DFT results

When interstitial H in ZrNb2O7 [C2/c] is calculated with derived from HSE06, and from the study of a defect (r2SCAN, against HSE06's band edges, with one trapped carrier's self-interaction removed), and from the study of a defect (r2SCAN, against HSE06's band edges), the H⁺ formation energy at the hydrogen donor level is 1.22 eV.